{"formula": "Cs2CdTe2", "sg": "Ibam", "xc": "HSE06", "calculated smallest direct gap [eV]": 2.87, "calculated band-gap energy (incl. SOC) [eV]": 2.60, "calculated lowest direct bandgap including spin-orbit interaction [eV]": 2.60}
{"formula": "P-4m2 InGaAs2(112) [zincblende (110)] on P-4m2 AlInAs2(112) [zincblende (110)], fit 2", "xc": "r2SCAN+rVV10", "W_sep [J/m2]": 1.59, "minimum atom–atom separation across the interface [Å]": 2.47, "dipole-induced energy shift at the interface [eV]": -0.01}
{"formula": "K₂GeSeS₂", "sg": "P1̄", "xc": "r2SCAN+rVV10", "selenium 4p band centre (filled states only, valence band top at zero) [eV]": -0.96, "number of electrons in occupied 3p states per S atom": 4.8, "sulfur 3p band centre (filled states only, valence band top at zero) [eV]": -1.74}
{"formula": "CdHgZn₂Te₃Se", "sg": "Cm", "xc": "HSE06", "volume per atom [A^3/atom]": 30.6}